Y3SnC in Pm-3m / r2SCAN / lattice vibrational free energy at 50 K: 36 meV atom⁻¹ / lattice vibrational free energy at 100 K: 32 meV atom⁻¹ / lattice vibrational free energy at 200 K: 12 meV atom⁻¹ / lattice vibrational free energy at 298 K: -17 meV atom⁻¹ / lattice vibrational free energy at 600 K: -149 meV atom⁻¹ / lattice vibrational free energy at 1000 K: -382 meV atom⁻¹
GdInO3 in Pnma / r2SCAN / lattice vibrational free energy at 50 K: 55 meV atom⁻¹ / lattice vibrational free energy at 100 K: 52 meV atom⁻¹ / lattice vibrational free energy at 200 K: 40 meV atom⁻¹ / lattice vibrational free energy at 298 K: 20 meV atom⁻¹ / lattice vibrational free energy at 600 K: -81 meV atom⁻¹ / lattice vibrational free energy at 1000 K: -272 meV atom⁻¹
Ba2Ru3O10 in C2/m / r2SCAN / lattice vibrational free energy at 50 K: 63 meV atom⁻¹ / lattice vibrational free energy at 100 K: 61 meV atom⁻¹ / lattice vibrational free energy at 200 K: 50 meV atom⁻¹ / lattice vibrational free energy at 298 K: 32 meV atom⁻¹ / lattice vibrational free energy at 600 K: -61 meV atom⁻¹ / lattice vibrational free energy at 1000 K: -239 meV atom⁻¹
RaN2 in C2/c / r2SCAN / lattice vibrational free energy at 50 K: 61 meV atom⁻¹ / lattice vibrational free energy at 100 K: 57 meV atom⁻¹ / lattice vibrational free energy at 200 K: 40 meV atom⁻¹ / lattice vibrational free energy at 298 K: 14 meV atom⁻¹ / lattice vibrational free energy at 600 K: -104 meV atom⁻¹ / lattice vibrational free energy at 1000 K: -315 meV atom⁻¹
Ca2Ga2Se2S3 in P-3m1 / r2SCAN+rVV10 / lattice vibrational free energy at 50 K: 36 meV atom⁻¹ / lattice vibrational free energy at 100 K: 32 meV atom⁻¹ / lattice vibrational free energy at 200 K: 15 meV atom⁻¹ / lattice vibrational free energy at 298 K: -12 meV atom⁻¹ / lattice vibrational free energy at 600 K: -138 meV atom⁻¹ / lattice vibrational free energy at 1000 K: -363 meV atom⁻¹
Pb2(CO3)Br2 in P4/mbm / r2SCAN / lattice vibrational free energy at 50 K: 61 meV atom⁻¹ / lattice vibrational free energy at 100 K: 54 meV atom⁻¹ / lattice vibrational free energy at 200 K: 30 meV atom⁻¹ / lattice vibrational free energy at 298 K: -3 meV atom⁻¹ / lattice vibrational free energy at 600 K: -140 meV atom⁻¹ / lattice vibrational free energy at 1000 K: -376 meV atom⁻¹
NaCu(SO4)F in C2/c / r2SCAN / lattice vibrational free energy at 50 K: 78 meV atom⁻¹ / lattice vibrational free energy at 100 K: 76 meV atom⁻¹ / lattice vibrational free energy at 200 K: 64 meV atom⁻¹ / lattice vibrational free energy at 298 K: 46 meV atom⁻¹ / lattice vibrational free energy at 600 K: -44 meV atom⁻¹ / lattice vibrational free energy at 1000 K: -217 meV atom⁻¹
Mg4TiN4 in P-1 / r2SCAN / lattice vibrational free energy at 50 K: 75 meV atom⁻¹ / lattice vibrational free energy at 100 K: 74 meV atom⁻¹ / lattice vibrational free energy at 200 K: 69 meV atom⁻¹ / lattice vibrational free energy at 298 K: 57 meV atom⁻¹ / lattice vibrational free energy at 600 K: -14 meV atom⁻¹ / lattice vibrational free energy at 1000 K: -163 meV atom⁻¹
Mn5B6 in Cmmm / r2SCAN / lattice vibrational free energy at 50 K: 83 meV atom⁻¹ / lattice vibrational free energy at 100 K: 83 meV atom⁻¹ / lattice vibrational free energy at 200 K: 78 meV atom⁻¹ / lattice vibrational free energy at 298 K: 67 meV atom⁻¹ / lattice vibrational free energy at 600 K: 2 meV atom⁻¹ / lattice vibrational free energy at 1000 K: -139 meV atom⁻¹
Zn2GeTe4 in I-42m / r2SCAN+rVV10 / lattice vibrational free energy at 50 K: 22 meV atom⁻¹ / lattice vibrational free energy at 100 K: 16 meV atom⁻¹ / lattice vibrational free energy at 200 K: -11 meV atom⁻¹ / lattice vibrational free energy at 298 K: -49 meV atom⁻¹ / lattice vibrational free energy at 600 K: -209 meV atom⁻¹ / lattice vibrational free energy at 1000 K: -482 meV atom⁻¹
RbKCa2Sb2 in P4mm / r2SCAN+rVV10 / lattice vibrational free energy at 50 K: 19 meV atom⁻¹ / lattice vibrational free energy at 100 K: 11 meV atom⁻¹ / lattice vibrational free energy at 200 K: -19 meV atom⁻¹ / lattice vibrational free energy at 298 K: -60 meV atom⁻¹ / lattice vibrational free energy at 600 K: -231 meV atom⁻¹ / lattice vibrational free energy at 1000 K: -518 meV atom⁻¹
D0a NbNi3 / r2SCAN / lattice vibrational free energy at 50 K: 36 meV atom⁻¹ / lattice vibrational free energy at 100 K: 34 meV atom⁻¹ / lattice vibrational free energy at 200 K: 19 meV atom⁻¹ / lattice vibrational free energy at 298 K: -5 meV atom⁻¹ / lattice vibrational free energy at 600 K: -124 meV atom⁻¹ / lattice vibrational free energy at 1000 K: -340 meV atom⁻¹
DyPS4 in I4_1/acd / r2SCAN / lattice vibrational free energy at 50 K: 46 meV atom⁻¹ / lattice vibrational free energy at 100 K: 43 meV atom⁻¹ / lattice vibrational free energy at 200 K: 27 meV atom⁻¹ / lattice vibrational free energy at 298 K: 2 meV atom⁻¹ / lattice vibrational free energy at 600 K: -114 meV atom⁻¹ / lattice vibrational free energy at 1000 K: -326 meV atom⁻¹
CuS2F in C222_1 / r2SCAN+rVV10 / lattice vibrational free energy at 50 K: 44 meV atom⁻¹ / lattice vibrational free energy at 100 K: 41 meV atom⁻¹ / lattice vibrational free energy at 200 K: 26 meV atom⁻¹ / lattice vibrational free energy at 298 K: 1 meV atom⁻¹ / lattice vibrational free energy at 600 K: -115 meV atom⁻¹ / lattice vibrational free energy at 1000 K: -327 meV atom⁻¹
monoclinic gadolinium orthosilicate / r2SCAN / lattice vibrational free energy at 50 K: 73 meV atom⁻¹ / lattice vibrational free energy at 100 K: 71 meV atom⁻¹ / lattice vibrational free energy at 200 K: 61 meV atom⁻¹ / lattice vibrational free energy at 298 K: 44 meV atom⁻¹ / lattice vibrational free energy at 600 K: -44 meV atom⁻¹ / lattice vibrational free energy at 1000 K: -213 meV atom⁻¹
TeSe2 in C2 / r2SCAN+rVV10 / lattice vibrational free energy at 50 K: 20 meV atom⁻¹ / lattice vibrational free energy at 100 K: 12 meV atom⁻¹ / lattice vibrational free energy at 200 K: -16 meV atom⁻¹ / lattice vibrational free energy at 298 K: -56 meV atom⁻¹ / lattice vibrational free energy at 600 K: -224 meV atom⁻¹ / lattice vibrational free energy at 1000 K: -506 meV atom⁻¹
lanthanum orthotantalate (LaTaO4) in C2/c / r2SCAN / lattice vibrational free energy at 50 K: 63 meV atom⁻¹ / lattice vibrational free energy at 100 K: 61 meV atom⁻¹ / lattice vibrational free energy at 200 K: 51 meV atom⁻¹ / lattice vibrational free energy at 298 K: 32 meV atom⁻¹ / lattice vibrational free energy at 600 K: -61 meV atom⁻¹ / lattice vibrational free energy at 1000 K: -240 meV atom⁻¹
sodium tetrahydroxidozincate (Na2Zn(OH)4) in P2_1/c / r2SCAN / lattice vibrational free energy at 50 K: 146 meV atom⁻¹ / lattice vibrational free energy at 100 K: 145 meV atom⁻¹ / lattice vibrational free energy at 200 K: 136 meV atom⁻¹ / lattice vibrational free energy at 298 K: 120 meV atom⁻¹ / lattice vibrational free energy at 600 K: 43 meV atom⁻¹ / lattice vibrational free energy at 1000 K: -107 meV atom⁻¹
Na3PaSn2S6 in C2/m / r2SCAN / lattice vibrational free energy at 50 K: 27 meV atom⁻¹ / lattice vibrational free energy at 100 K: 22 meV atom⁻¹ / lattice vibrational free energy at 298 K: -33 meV atom⁻¹ / lattice vibrational free energy at 600 K: -178 meV atom⁻¹ / lattice vibrational free energy at 1000 K: -429 meV atom⁻¹
Ba2ZnP2 in Ibam / r2SCAN+rVV10 / lattice vibrational free energy at 50 K: 26 meV atom⁻¹ / lattice vibrational free energy at 100 K: 21 meV atom⁻¹ / lattice vibrational free energy at 200 K: -2 meV atom⁻¹ / lattice vibrational free energy at 298 K: -37 meV atom⁻¹ / lattice vibrational free energy at 600 K: -185 meV atom⁻¹ / lattice vibrational free energy at 1000 K: -442 meV atom⁻¹
CsNdTe2 in R-3m / r2SCAN+rVV10 / lattice vibrational free energy at 50 K: 14 meV atom⁻¹ / lattice vibrational free energy at 100 K: 4 meV atom⁻¹ / lattice vibrational free energy at 200 K: -30 meV atom⁻¹ / lattice vibrational free energy at 298 K: -76 meV atom⁻¹ / lattice vibrational free energy at 600 K: -262 meV atom⁻¹ / lattice vibrational free energy at 1000 K: -569 meV atom⁻¹
niobium(V) oxytriiodide (NbOI3) in C2 / r2SCAN+rVV10 / lattice vibrational free energy at 50 K: 31 meV atom⁻¹ / lattice vibrational free energy at 100 K: 24 meV atom⁻¹ / lattice vibrational free energy at 200 K: -2 meV atom⁻¹ / lattice vibrational free energy at 298 K: -39 meV atom⁻¹ / lattice vibrational free energy at 600 K: -193 meV atom⁻¹ / lattice vibrational free energy at 1000 K: -455 meV atom⁻¹
Sr2NbN3 in C2/c / r2SCAN / lattice vibrational free energy at 50 K: 56 meV atom⁻¹ / lattice vibrational free energy at 100 K: 54 meV atom⁻¹ / lattice vibrational free energy at 200 K: 41 meV atom⁻¹ / lattice vibrational free energy at 298 K: 19 meV atom⁻¹ / lattice vibrational free energy at 600 K: -85 meV atom⁻¹ / lattice vibrational free energy at 1000 K: -280 meV atom⁻¹
half-Heusler TiPtGe / r2SCAN / lattice vibrational free energy at 50 K: 35 meV atom⁻¹ / lattice vibrational free energy at 100 K: 32 meV atom⁻¹ / lattice vibrational free energy at 200 K: 16 meV atom⁻¹ / lattice vibrational free energy at 298 K: -11 meV atom⁻¹ / lattice vibrational free energy at 600 K: -134 meV atom⁻¹ / lattice vibrational free energy at 1000 K: -358 meV atom⁻¹